We ran HSE12 on the (001) surface of ZnAs2 in P21/c (7.8 Å film) and found that its surface electron affinity (EA) is 3.54 eV.
When InRbCs2O3 in C2/m, no. 12 is calculated with r2SCAN+rVV10, the electric field gradient Vzz at Rb is -6.83 ×10²¹ V/m², the EFG asymmetry parameter η at the Rb site is 0.32, the absolute value of eQV_zz/h at the rubidium nucleus is 22.1 MHz, the Rb NQR frequency ν_NQR (highest line) is 11.2 MHz, the electric field gradient Vzz at In is 15.0 ×10²¹ V/m² and the EFG asymmetry parameter η at the In site is 0.07.
When ZrAgGa in P-6m2 is calculated with PET-OMAD-S (machine-learned potential) (remark: without LO-TO splitting), the highest Γ-point phonon frequency is 219 cm^-1.
We ran PBEsol on Al5GaP5As in P3m1, no. 156 (-2.4% biaxial strain in the (0001) plane) and found that its harmonic average of the effective mass of holes over crystal directions is 0.364 m_e, its E_strained − E_unstrained is 14.39 meV/atom and its average in-plane normal stress (+ tensile, − compressive) is -4.707 GPa.
When AlSmBaO4 in P2_12_12_1, no. 19 is calculated with r2SCAN, the B0 is 121 GPa.
We ran r2SCAN on Nb10Ge7 in P-31m, no. 162 and found that its Tc (μ* = 0.10) is 2.9 K and its Tc (μ* = 0.16) is 0.99 K.
We ran r2SCAN+SOC on ZrSn2Se4 in Pbam (remark: The undoped crystal's own electrons and holes change the coefficient by 10 μV/K or more up to 10¹⁸ per cm³ at 600 K and up to 10¹⁹ at 900 K, and the second set's often at heavier doping and lower temperature too. Those values hang on the gap, and on giving electrons and holes the same relaxation time. r2SCAN usually makes a gap too narrow. HSE06 gives these bands a gap of 0.99 eV) and found that its S_undoped(600 K) is -22 uV/K and its S_undoped(900 K) is -34 uV/K.
We ran r2SCAN on Ca5Ni15B4 in P63/mmc and found that its plasma energy ħω_p is 2.18 eV, its root mean square (RMS) electron velocity on the Fermi surface is 2.39 ×10⁵ m/s, its product of resistivity and mean free path is 27.2 ×10⁻¹⁶ Ω m², its ωp,min is 1.98 eV, its maximum plasma frequency is 2.53 eV and its ρ0λ along the best axis is 21.7 ×10⁻¹⁶ Ω m².
We ran r2SCAN on GeNb2O6 in Cc, no. 9 and found that its refractive index for light polarized at θ = 37° from z and φ = 180° from x is 2.329, its refractive index for polarisation parallel to the b-axis is 2.397 and its refractive index for light polarized at θ = 53° from z and φ = 0° from x is 2.523.
We ran HSE06 on Hf2Ge in I4/mcm, no. 140 (+0.5% uniaxial strain along [110]) (remark: without LO-TO splitting) and found that its highest Γ-point phonon frequency is 252 cm^-1.
When NaHS in Pmc21 is calculated with PBEsol, the crystal density is 1.435 g/cm3, the average nearest-neighbour interatomic distance is 1.836 Å, the lattice constant a is 7.334 Å, the cell parameter along the b axis is 4.208 Å, the lattice constant c is 8.410 Å and the average Na-site bond length (4 nearest neighbors) is 2.794 Å. Experiment gives NaHS (R-3m) a density of 1.79 g/cm³ (298 K).
When CdCu2GeTe4 in I-42m, no. 121 (at 300 K) is calculated with r2SCAN+rVV10, the median phonon mean free path for heat conduction is 87 nm, the median group velocity of heat-carrying phonons is 1.9 km/s and the median relaxation time τ of the heat carriers is 48 ps.
When Pd3Zr2Mg in P4/mmm, no. 123 is calculated with r2SCAN, the imaginary part of the interband dielectric function at 0.5 eV is 116, the imaginary part of the interband dielectric function at 0.75 eV is 47, the imaginary part of the interband dielectric function at 1 eV is 29, the imaginary part of the interband dielectric function at 1.25 eV is 22, the imaginary part of the interband dielectric function at 1.5 eV is 15 and the imaginary part of the interband dielectric function at 2 eV is 9.2.
When Nd2YMgO5Cl in P21/c is calculated with HSE06 (remark: 4f levels left out), the calculated band gap is 5.44 eV.
When Co2RuGa4 in I4/mmm is calculated with r2SCAN, the lightness (L*) is 80, the a* coordinate in CIELAB color space is -4, the CIE b* is 19 and the metric chroma C*ab is 19.
When SnRbCsF6 in P312, no. 149 is calculated with PBEsol, the calculated direct gap Eg,dir is 5.433 eV.